| Formula | Space group | System | Method | Remark | Density of states N(E) averaged over approximately E<sub>F</sub> ± 0.4 eV [states/eV per atom] |
|---|---|---|---|---|---|
| B<sub>5</sub>N<sub>2</sub>Sb<sub>2</sub>As | Cm, No. 8 | - | AM05 | - | 0.076 |
| PtTi<sub>3</sub>Se<sub>6</sub> | R-3, No. 148 | - | DFT-r2SCAN | doubtful: the average over energy may be far from the value at the Fermi level itself, and can even change the other way | 0.505 |
| yttrium platinum borocarbide | I4/mmm, No. 139 | neutral C<sub>i</sub> center, 30-atom cell | SCAN | - | 0.239 |
| CoAc<sub>4</sub>Cl<sub>5</sub> | C2/m, No. 12 | neutral V<sub>Cl</sub> center (6-fold site), 30-atom cell | DFT-PBEsol | - | 0.443 |